tetragonal Sn3O4 (tritin tetroxide) in P42/mbc, tetragonal was studied in r²SCAN, where its rms atomic displacement of tin per Cartesian direction at 298 K equals 0.100 angstrom and its rms atomic displacement of oxygen per Cartesian direction at 298 K equals 0.109 angstrom.

Within HSE06+SOC, La4N2Te2Se in C2/m is found to have a ratio of electrical conductivity to relaxation time along the highest-conductivity axis at 600 K without doping of 9.1e-05 ×10¹⁸ per Ω m s, a ratio of electrical conductivity to relaxation time along the highest-conductivity axis at 900 K without doping of 0.0092 ×10¹⁸ per Ω m s, a second-largest eigenvalue of the σ/τ tensor at zero doping and 600 K of 6.6e-05 ×10¹⁸ per Ω m s, a second-largest eigenvalue of the σ/τ tensor at zero doping and 900 K of 0.0048 ×10¹⁸ per Ω m s, an undoped conductivity-to-relaxation-time ratio in the third most conductive principal direction at 600 K of 3.2e-05 ×10¹⁸ per Ω m s and an undoped conductivity-to-relaxation-time ratio in the third most conductive principal direction at 900 K of 0.0023 ×10¹⁸ per Ω m s.

Within r²SCAN, cubic V6CoGa in Pm-3, cubic is found to have a C11 of 359 GPa, a C12 of 127 GPa and a C44 of 85.0 GPa.

Within r²SCAN, monoclinic Ba3ScAl2O8 in C2/m, monoclinic is found to have a B/G ratio of 1.74, a longitudinal acoustic velocity of 6.03 km s⁻¹, a shear wave velocity of 3.44 km s⁻¹, an average sound velocity of 3.82 km s⁻¹, a characteristic Debye temperature Θ of 461 K and a minimum phonon thermal conductivity of 1.2 W/(m·K).

Within HSE06, a missing strontium atom in rhombohedral SrCaNF in R3m, rhombohedral is found to have an ε(4+/3+) − Ev of 0.86 eV, an Ec − ε(4+/3+) of 1.99 eV, an ε(+/2-) − Ev of 1.23 eV and an Ec − ε(+/2-) of 1.62 eV.

triclinic C9H6O2 in P-1, triclinic was studied in r²SCAN+rVV10, where its ΔE_hull equals 296 meV/atom, its energy of cohesion equals 5.36 eV/atom and its crystal density equals 1.47 g cm⁻³.

Within r²SCAN, corrected for spin-orbit coupling, alpha-bismuth ferrite is found to have a ΔHf of -1.38 eV/atom.

Within r²SCAN with HSE06 band edges, a zinc-on-tin antisite defect in kesterite silver zinc tin sulfide is found to have an unpaired electron count at charge +1 of 1, an unpaired electron count at charge 0 of 0.00, an unpaired electron count at charge -1 of 1 and an unpaired electron count at charge -2 of 0.00.

tetragonal Mg2HfZrRh2Ga2 in P-4m2, tetragonal (P-4m2 configuration, 67% heteroatomic pairs) was studied in WC, where its DOS near EF (about ±0.4 eV) equals 0.551 states/eV per atom.

Within r²SCAN, LiFeSi in P21/m is found to have an atomic volume of 13.6 A^3/atom.

monoclinic TaMo2O8 in Cm, monoclinic was studied in r²SCAN+U, where its Ta 5d orbital occupancy per atom equals 2.3, its DOS-weighted average of E − E_VBM over occupied Ta 5d states equals -5.20 eV, its Mo 4d orbital occupancy per atom equals 3.4, its DOS-weighted average of E − E_VBM over occupied Mo 4d states equals -5.39 eV, its O 2p orbital occupancy per atom equals 4.8 and its DOS-weighted average of E − E_VBM over occupied O 2p states equals -4.00 eV.

cubic perovskite barium zirconium sulfide was studied in r²SCAN+rVV10 shifted to the HSE06 gap, where its coefficient of direct absorption for 589 nm light equals 11 per μm and its ideal PCE at 0.5 μm absorber thickness (direct transitions only) equals 19.2 %.

Within r²SCAN+rVV10, monoclinic Rb2KNaI4 in P2/m, monoclinic is found to have an effective mass of electrons of 0.34 mₑ.

tetragonal YPd7Sb2 in I4/mmm, tetragonal was studied in r²SCAN, where its Fermi-level DOS including spin-orbit effects equals 0.40 per eV per atom.

tetragonal Ca2Ni3RuAs4 in P-4m2, tetragonal was studied in r²SCAN, where its As 4p orbital occupancy per atom equals 3.9 and its normalized first moment of the occupied As 4p projected density of states about EF equals -4.32 eV.

Li on Sr's site in Sr2PO3N in Pnma (site 4c at 0.16 0.25 0.58, in the growth that favours it most) was studied in r²SCAN with HSE06 band edges (remark: further charges may be stable), where its defect formation energy at mid-gap equals 1.11 eV.

Within r²SCAN, trigonal HfTaCAs in P-3m1, trigonal is found to have a ħω_p (intraband, unscreened) of 3.21 eV, a minimum unscreened plasma energy over polarizations of 3.16 eV, a lowest bulk plasmon energy of 21.07 eV, a plasmonic quality factor −ε1/ε2 at 633 nm of 0.02, a fraction of incident sunlight absorbed by an opaque specimen of 45 % and a T_vis of a 10 nm film of 29 %.

Within HSE06, orthorhombic Ca2ZnNi2 in Immm, orthorhombic ((100) biaxial strain, ε∥ = +1.6%, ε⊥ = 0) (remark: without LO-TO splitting) is found to have a highest Γ-point phonon frequency of 201 1/cm.

rhombohedral MgSb2Te4 in R-3m, rhombohedral (temperature: 300, bands: hse06, carriers: electrons, doping: 19) was studied in AMSET without the carriers' screening of phonons (r²SCAN's bands fitted to HSE06's, with spin-orbit coupling), where its thermoelectric power from AMSET for 10¹⁹ electrons/cm³ at room temperature equals -193 μV/K, its AMSET power factor at room temperature and optimal electron doping equals 31.5 μW/(cm K²), its AMSET power factor at room temperature and optimal electron doping along the most favourable axis equals 37.2 μW/(cm K²), its ratio of the maximum n-type power factor along the best axis to the worst-axis power factor at the same carrier concentration (AMSET, 300 K) equals 1.1 and its peak dimensionless figure of merit for electron carriers at room temperature with an assumed phonon thermal conductivity κph equals 0.30.

trigonal Rb2WF6 in P-3m1, trigonal was studied in r²SCAN+U, where its Curie–Weiss θ equals -0.79 K.

Within r²SCAN, cubic CrFeCoGe in F-43m, cubic (remark: doubtful: the cells may be in different spin or electronic states, so their differences needn't come from the stated change) is found to have a minimum optical phonon frequency ω_min at the Γ point (imaginary modes negative) of 191.3 1/cm.

Within r²SCAN, K2SrNpF8 in Pmmm is found to have an effective valence band density of states (300 K) of 1.1e+21 cm^-3, a separation of the two highest valence bands in the VBM spin channel of 0.02 eV and a ΔE to VB top of opposite spin of 1.77 eV.

Within r²SCAN with HSE06 band edges, a nickel-on-scandium substitution in rhombohedral Sc3GaO6 in R-3, rhombohedral (at the chemical potential limit most favorable to the defect) is found to have a charge-state -3 formation energy (EF at the VB maximum) of 14.59 eV.

tetragonal Pb2Zn2BiSbF2 in P4mm, tetragonal was studied in r²SCAN, where its ΔHf equals -0.90 eV/atom.